SrIrAl11 [C2/m, No. 12] by r²SCAN => theoretical Eg (with SOC) 0.00 eV
(In0.104Sc0.896)2O3 [Ia-3, No. 206], configurationally random alloy by HSE06 => theoretical Eg (with SOC) 5.63 eV